Simulation summary

crystal; symmetry; theory; unit cell volume (24 atoms) [Å³]
Bi4NiPtRu2Ti4; #82; r2SCAN; 481.0